hybrid DFT (HSE06) predicts that Hf2AlC (space group R-3m, rhombohedral) has an elastic Debye temperature of 414.5 K. DFT (r2SCAN) gives Sc3PbB (space group Pm-3m, cubic) a formation energy of -0.63 eV per atom. DFT (r2SCAN) predicts that the (100) surface of Co2GaAl (space group Fm-3m) (ending in half a plane of GaAl over 2 Co) has a surface energy of 2.61 J/m². DFT (r2SCAN) predicts that Mn3Al2Si3 (space group P-1, triclinic) has a mean phonon frequency (Mn) of 242 cm-1, a mean phonon frequency (Al) of 276 cm-1 and a mean phonon frequency (Si) of 301 cm-1. DFT (r2SCAN) gives BaSr2CaCu (space group P4/mmm, tetragonal) a field gradient Vzz (Ba) of -0.03 ×10²¹ V/m², a field gradient Vzz (Sr) of -6.26 ×10²¹ V/m², a field gradient's asymmetry (Sr) of 0.05, a quadrupole coupling size (Sr) of 46.1 MHz, a highest NQR line (Sr) of 7.69 MHz and a field gradient Vzz (Ca) of -2.81 ×10²¹ V/m². DFT (r2SCAN) predicts that Ba2Au3Al5 (space group Ibam) has a shear modulus of 29.5 GPa, a Young's modulus of 77.2 GPa, a Poisson ratio of 0.31, a density of 7.27 g/cm³, a hydrostatic bulk modulus of 67.6 GPa and a universal anisotropy index of 0.80. r2SCAN+rVV10 gives the C17H9Cl2NO3Pb (10-1) surface (space group P-1, triclinic) (outermost layer HCl (out of C2OH2Cl), subsurface H (out of CH2), CH (out of CH2), C2OH (out of C2OH2Cl) and C, from the bulk band edges) a surface ionization energy of 6.28 eV. DFT (r2SCAN) gives TaAl28 (space group I-43m, cubic) a shear modulus of 19.5 GPa, a Young's modulus of 54.7 GPa, a Poisson ratio of 0.40, a density of 3.31 g/cm³, a hydrostatic bulk modulus of 91.6 GPa and a universal anisotropy index of 2.8. DFT (r2SCAN) predicts that RaLa2PdO5 (space group P4/mbm) has a volume of 15.9 Å³ per atom. DFT (r2SCAN) predicts that Sc2MgRh3 (space group P4/mmm, tetragonal) has a resistivity times mean free path along worst axis of 17.2 ×10⁻¹⁶ Ω m². DFT (r2SCAN) gives Ag6GaSn (space group P4/mmm, tetragonal) a states at the Fermi level of 0.31 per eV per atom. r2SCAN with HSE06 band edges gives a N_{O} center in Sm(SeO3)Cl (space group Pnma, orthorhombic) (Wyckoff 8d, x = 0.14, y = 0.58, z = 0.07, at equilibrium with the competing phases the host would decompose into) a formation energy with Fermi level at valence band top (charge 0) of 4.33 eV and a formation energy with Fermi level at valence band top (charge -1) of 6.63 eV. HSE06 + spin-orbit coupling gives electrons in double perovskite Ba2ScNbO6 (space group Fm-3m) a Seebeck coefficient at 300 K (doping 1e+18 per cm³) of -614 μV/K, a Seebeck coefficient at 300 K (doping 1e+19 per cm³) of -417 μV/K, a Seebeck coefficient at 300 K (doping 1e+20 per cm³) of -231 μV/K and a Seebeck coefficient at 300 K (doping 1e+21 per cm³) of -84 μV/K. hybrid DFT (HSE06) predicts that antifluorite dicalcium germanide ((001) plane strained biaxially by -1.5%) has a computed band gap of 0.94 eV. hybrid DFT (HSE06) predicts that Cs3KOs2O8 (space group P-3m1, trigonal) has a computed band gap of 2.48 eV. r2SCAN+rVV10 gives Th2SCl2 (space group R-3m) a ratio of the second-greatest to the greatest of the three principal plasma energies of 1, a share of sunlight that a flat surface absorbs of 48 %, a transmittance of daylight through a film 10 nm thick of 54 %, a plasmonic quality −ε1/ε2 at 633 nm of 0.02, a reflectance at 633 nm of 49 % and a contrast of the reflectance between polarisations at 633 nm of 4 points.